AgInGeS4 in I-4 by DFT (r2SCAN) -> enthalpy of formation -0.51 eV per atom